DFT results

orthorhombic K4AmP2S8 in Ibam, orthorhombic / r²SCAN+rVV10 / minimum P–S interatomic distance: 2.03 Å / minimum Am–S interatomic distance: 3.04 Å / minimum K–S interatomic distance: 3.07 Å
trigonal RaZrV2O8 in P-3m1, trigonal / r2SCAN meta-GGA / minimum V–O interatomic distance: 1.65 Å / minimum Zr–O interatomic distance: 2.08 Å / minimum Ra–O interatomic distance: 2.94 Å
orthorhombic Cu2NiS3 in Imm2, orthorhombic / r2SCAN meta-GGA / minimum Ni–S interatomic distance: 2.17 Å / minimum Cu–S interatomic distance: 2.24 Å
orthorhombic MnFeCo14 in Cmmm, orthorhombic / r2SCAN meta-GGA / Co–Co nearest-neighbor distance: 2.41 Å / minimum Fe–Co interatomic distance: 2.44 Å / minimum Mn–Co interatomic distance: 2.44 Å
monoclinic Li(H2Se)(SeH) in C2/m, monoclinic / r²SCAN+rVV10 / minimum H–Se interatomic distance: 1.47 Å / minimum Li–Se interatomic distance: 2.56 Å
trigonal Rb3CaCr2Br9 in P-3m1, trigonal / r²SCAN+U+rVV10 / minimum Cr–Br interatomic distance: 2.62 Å / minimum Ca–Br interatomic distance: 2.80 Å / minimum Rb–Br interatomic distance: 3.76 Å
BaCl2F8 in I-4 / r2SCAN meta-GGA / minimum Cl–F interatomic distance: 1.77 Å / minimum Ba–F interatomic distance: 2.69 Å
trigonal TlPu2O6 in P312, trigonal / r²SCAN+U / minimum Pu–O interatomic distance: 2.15 Å / minimum Tl–O interatomic distance: 2.34 Å
orthorhombic NaB3H8 in Pmmn, orthorhombic / r²SCAN+rVV10 / minimum B–H interatomic distance: 1.20 Å / minimum Na–H interatomic distance: 2.31 Å
tetragonal Zn5Ga8Al in I-4, tetragonal / r2SCAN meta-GGA / minimum Zn–Ga interatomic distance: 2.50 Å / Ga–Ga nearest-neighbor distance: 2.62 Å / minimum Ga–Al interatomic distance: 2.79 Å
Cs2Tl4O7 in P-31m / r2SCAN meta-GGA / minimum Tl–O interatomic distance: 2.14 Å / minimum Cs–O interatomic distance: 3.19 Å
orthorhombic Hg2In2ClF in Pmc21, orthorhombic / r²SCAN+rVV10 / minimum In–F interatomic distance: 2.37 Å / minimum In–Cl interatomic distance: 2.86 Å / minimum Hg–In interatomic distance: 3.07 Å / Hg–Hg nearest-neighbor distance: 3.17 Å
monoclinic Cs3Tl2Te4 in C2/c, monoclinic / r²SCAN+rVV10 / minimum Tl–Te interatomic distance: 2.91 Å / minimum Cs–Te interatomic distance: 3.80 Å
monoclinic BaSnGeO5 in C2/c, monoclinic / r2SCAN meta-GGA / minimum Ge–O interatomic distance: 1.77 Å / minimum Sn–O interatomic distance: 1.97 Å / minimum Ba–O interatomic distance: 2.58 Å
monoclinic PdGeSb in P21/c, monoclinic / r2SCAN meta-GGA / minimum Pd–Ge interatomic distance: 2.51 Å / minimum Pd–Sb interatomic distance: 2.70 Å
orthorhombic Ni3RhSi2 in Pmc21, orthorhombic / r2SCAN meta-GGA / minimum Ni–Si interatomic distance: 2.19 Å / minimum Rh–Si interatomic distance: 2.41 Å